Computed values

With LDA, we obtain for rutile germanium oxide (P4$_{2}$/mnm) a volume of the unit cell of 56.37 Å³ and a number of atoms in the cell of 6.
With SevenNet-0 (machine-learned potential), we obtain for trigonal RbTlSnF$_{6}$ (P3m1) a unit cell volume (9 atoms) of 164.6 Å³.
With r²SCAN, we obtain for ZrTi2O (Cmmm) a unit-cell volume (Z = 2) of 118.4 Å³.
With r²SCAN, we obtain for rhombohedral LaZr$_{3}$N$_{5}$ (R3m) a unit cell volume (hexagonal axes, 27 atoms) of 365.3 Å³ and a volume per atom of 13.53 Å³.
With PBEsol, we obtain for monoclinic MgCdZnO$_{3}$ (Cm) a conventional cell volume of 157.8 Å³ and a number of formula units Z of 2.
With PET-OMat-S (machine-learned potential), we obtain for orthorhombic PtNiSi$_{2}$ (Pmn2$_{1}$) a cell volume of 110.6 Å³ and a number of atoms in the cell of 8.
Calculations on tetragonal Hf$_{2}$OCl$_{5}$ (I4/mmm) with PBEsol yield a cell volume of 429.6 Å³, a number of formula units Z of 2 and a volume per atom of 26.85 Å³.
Calculations on orthorhombic Li$_{2}$Al (Cmmm) with r2SCAN+rVV10 yield a conventional cell volume (12 atoms) of 195.3 Å³ and a volume per atom of 16.28 Å³.
Calculations on tetragonal magnesium molybdate (P4/nbm) with r²SCAN yield a unit cell volume of 127.9 Å³, a number of atoms in the cell of 12 and a volume per atom of 10.66 Å³.
Calculations on orthorhombic Y$_{2}$CuTe (Cmcm) with r²SCAN yield a unit cell volume of 408.8 Å³ and a number of atoms in the cell of 16.
Calculations on OsS2 (Pnnm) with PBEsol yield a cell volume V of 91.35 Å³ and a number of atoms in the cell of 6.
Calculations on Zr2InC MAX phase (P63/mmc) with revPBE+D3 yield a unit-cell volume (Z = 2) of 141.9 Å³ and a volume per atom of 17.74 Å³.